Calculated properties

- CsPbI2Br (Pnma): HSEsol volume of the conventional unit cell 880.2 Å³, number of atoms in the cell 20
- HgIn2S2 (P-6m2, No. 187): r2SCAN+rVV10 unit cell volume 140.6 Å³, number of formula units Z 1, volume per atom 28.11 Å³
- Li3CuF6 (R-3): DFT (PBE) cell volume V (hexagonal axes) 634.3 Å³, number of atoms in the cell 60, volume per atom 10.57 Å³
- LaRh (P2_1/m, No. 11): HSE12+SOC cell volume (4 atoms) 94.11 Å³
- Ti4InBiN2 (P-6m2, No. 187): r2SCAN meta-GGA unit cell volume 120.1 Å³, number of formula units Z 1
- monoclinic ZnWO4: DFT (PBEsol) cell volume 130.8 Å³, number of atoms in the cell 12
- CaZrMn2Co2 (Imm2, No. 44): SevenNet-l3i5 (machine-learned potential) volume of the conventional unit cell (Z = 2) 177.7 Å³, volume per atom 14.81 Å³
- wurtzite AlSb: DFT (PBEsol) conventional cell volume 116.6 Å³, number of formula units Z 2
- HgAgBr2 (R3m, No. 160): PET-MAD-S 1.6 (machine-learned potential) (remark: doubtful: it relaxed to a cell whose proportions differ from the given one's by over 8%) cell volume V (hexagonal axes) 397.7 Å³, number of formula units Z 3, volume per atom 33.14 Å³
- BaPb3 (Pm-3m, No. 221): SevenNet-0 (machine-learned potential) conventional cell volume (Z = 1) 136.2 Å³, volume per atom 34.04 Å³
- Ir10NiPd (I4/mmm, No. 139): PET-OMat-S (machine-learned potential) cell volume V 343.3 Å³, number of formula units Z 2, volume per atom 14.30 Å³
- ZnHfO3 (R3c): r2SCAN meta-GGA volume of the conventional unit cell (hexagonal axes, Z = 6) 345.9 Å³
- alpha-quartz GeO2 (P3221): AM05 volume of the unit cell 126.1 Å³, number of atoms in the cell 9
- CrNbHfN3 (P3m1, No. 156): DFT (PBEsol) (remark: not the ground state) volume of the unit cell (Z = 1) 60.77 Å³, volume per atom 10.13 Å³
- Ta5V3 (P4/mmm, No. 123): r2SCAN meta-GGA volume of the conventional unit cell (Z = 1) 130.8 Å³, volume per atom 16.35 Å³
- Zr6AlO (R-3, No. 148): r2SCAN meta-GGA volume of the unit cell (hexagonal axes, 24 atoms) 475.8 Å³
- BaOs4Sb12 skutterudite: r2SCAN meta-GGA cell volume (Z = 2) 831.3 Å³
- Cs2TiWN4 (I-4): r2SCAN meta-GGA cell volume V (16 atoms) 323.8 Å³, volume per atom 20.24 Å³
- Hf3ZrC3O (Pmmm, No. 47): r2SCAN meta-GGA unit cell volume 99.13 Å³, number of formula units Z 1
- HgZnSe2 (R3m): PET-MAD-S 1.6 (machine-learned potential) conventional cell volume (hexagonal axes) 312.9 Å³, number of atoms in the cell 12
- SnGe3SeTe3 (Pm): rVV10 conventional cell volume 239.0 Å³, number of atoms in the cell 8
- MgYCuAs2 (P3m1): MS-B86bl volume of the conventional unit cell 104.3 Å³, number of atoms in the cell 5
- Ga2O3 (Ia-3): CHGNet 0.3.0 (machine-learned potential) conventional cell volume 831.6 Å³, number of formula units Z 16
- Zr6Mn7 (C2/m, No. 12): r2SCAN meta-GGA unit cell volume 467.5 Å³, number of formula units Z 2, volume per atom 17.98 Å³
- Cu3ScS3 (R-3, No. 148): r2SCAN meta-GGA volume of the conventional unit cell (hexagonal axes, 42 atoms) 682.1 Å³, volume per atom 16.24 Å³
- Au5Sn2 (C2/m, No. 12): r2SCAN meta-GGA volume of the conventional unit cell 295.0 Å³, number of atoms in the cell 14
- RbZr2PCl6 (P4/mmm): PET-OMat-S (machine-learned potential) cell volume V 272.2 Å³, number of formula units Z 1, volume per atom 27.22 Å³
- Zn2AlPN4 (Aem2): r2SCAN meta-GGA volume of the unit cell 332.5 Å³, number of formula units Z 4
- Nb12Al5SiC6 (P-62m, No. 189): DFT (PBEsol) conventional cell volume (24 atoms) 339.2 Å³, volume per atom 14.13 Å³
- Rb2LiSbCl6 (Fm-3m, No. 225): r2SCAN+rVV10 cell volume V (40 atoms) 1090 Å³
- Si4CSn3 (Pm, No. 6): DFT (PBEsol) cell volume 172.7 Å³, number of atoms in the cell 8
- NaMnTiI6 (P312, No. 149): r2SCAN+U+rVV10 unit cell volume 319.0 Å³, number of atoms in the cell 9, volume per atom 35.44 Å³